Calculated properties

formula	symmetry	functional	result
WBaF<sub>8</sub>	Pmmn	r2SCAN	conventional cell volume 259.8 Å³; number of atoms in the cell 20
C14 Zn<sub>2</sub>Ti	-	PET-OMat-S (machine-learned potential)	volume of the conventional unit cell (Z = 4) 182.4 Å³
CrAgTe<sub>2</sub>	P-3m1	PET-OMat-S (machine-learned potential)	volume of the conventional unit cell (4 atoms) 96.24 Å³; volume per atom 24.06 Å³
Mo3W3Pt2	R32	r2SCAN	unit cell volume (hexagonal axes, 24 atoms) 373.9 Å³; volume per atom 15.58 Å³
Fe<sub>6</sub>TiSi<sub>6</sub>	Cmmm	PET-OMat-S (machine-learned potential)	unit cell volume 313.2 Å³; number of formula units Z 2; volume per atom 12.05 Å³
germanium	Cmcm	optB88-vdW	cell volume V (4 atoms) 84.76 Å³; volume per atom 21.19 Å³
AlGa<sub>2</sub>Sb<sub>3</sub>	I-4m2	LDA	unit cell volume (Z = 2) 339.9 Å³
GeBi<sub>4</sub>Te<sub>7</sub>	P-3m1	vdW-DF	cell volume 443.2 Å³; number of formula units Z 1
LiY2AuO2Te2	P-4m2	SCAN	conventional cell volume 155.8 Å³; number of atoms in the cell 8
CdMg<sub>3</sub>S<sub>4</sub>	R-3m	PBEsol	unit cell volume (hexagonal axes) 432.2 Å³; number of formula units Z 3
LaMg4Ni2	P42/mnm	r2SCAN	volume of the unit cell 280.3 Å³; number of atoms in the cell 14
La<sub>3</sub>GeTe<sub>2</sub>	Immm	r²SCAN+rVV10	cell volume V 394.3 Å³; number of formula units Z 2
AgCo2InTe6	P1	r²SCAN+rVV10	volume of the conventional unit cell (40 atoms) 1070 Å³
Al<sub>3</sub>Co<sub>2</sub>Mo	P4/mmm	mBEEF	conventional cell volume 74.23 Å³; number of atoms in the cell 6; volume per atom 12.37 Å³
LiNa<sub>2</sub>PO<sub>4</sub>	Pmn2<sub>1</sub>	r2SCAN	unit cell volume 193.9 Å³; number of atoms in the cell 16
Sc2Ti3Ge4	P21/c	r2SCAN	cell volume V (Z = 2) 311.2 Å³
GaAu<sub>3</sub>Ca<sub>2</sub>	Cm	r2SCAN	volume of the conventional unit cell (12 atoms) 261.5 Å³; volume per atom 21.79 Å³
MnReTa<sub>2</sub>	Pmma	PBEsol	unit cell volume 119.8 Å³; number of formula units Z 2
Al<sub>3</sub>CuMoNb	R3m	HSE06	unit cell volume (hexagonal axes) 260.1 Å³; number of formula units Z 3
GaRhNb<sub>2</sub>	Pmmm	PET-OMat-S (machine-learned potential)	unit-cell volume 64.96 Å³; number of formula units Z 1
In4PAs2Sb	P-42m	PET-OMAD-S (machine-learned potential)	cell volume V (8 atoms) 232.1 Å³
WCrBa<sub>2</sub>O<sub>6</sub>	I4/mmm	r²SCAN+U	unit cell volume (Z = 2) 259.2 Å³; volume per atom 12.96 Å³
Cd<sub>2</sub>YbGd	Fm-3m	r2SCAN	unit cell volume 423.5 Å³; number of formula units Z 4; volume per atom 26.47 Å³
aluminum thiophosphate	P222	r²SCAN+D3(BJ)	unit-cell volume 300.5 Å³; number of formula units Z 2; volume per atom 25.04 Å³